Calculated properties

Calculations on InNpO4(OH)2 [P-1, no. 2] with r2SCAN yield an energy separation between the two lowest conduction bands of 0.52 eV, a valence-band hole effective mass of 2.4 mₑ, a density of states effective mass of holes of 2.7 mₑ, a N_V (300 K) of 1.1e+20 cm^-3 and a valence-band separation E_v1 − E_v2 of 0.46 eV.

With r2SCAN+rVV10, we obtain for amorphous Zn49Ga34In17 oxide (remark: a learned potential made the glass) a density (d) of 5.663 g/cm^3, a modulus of elasticity of 99.981 GPa, a mean cation coordination number of 4.567, an average nearest-neighbor bond length of 1.994 angstrom and an energy of formation ΔE_f of -1.756 eV/atom.